Computed values

With DFT (r2SCAN), we obtain for glassy Zr$_{0.36}$Ir$_{0.26}$Cu$_{0.21}$Ta$_{0.17}$ (remark: a learned potential made the glass; this method failed its lab check) a κ$_{tot}$(300 K) of 4.68 W/mK, an electronic thermal conductivity at 300 K of 4.19 W/mK and a κ$_{ph}$ at 300 K of 0.48 W/mK. With hybrid DFT (HSE06), we obtain for tetragonal Cu$_2$CrO$_5$ [I4$_1$/a] a calculated direct band gap of 2.91 eV, a density ρ of 4.62 g/cm3 and a formation energy with respect to competing phases of 108 meV per atom.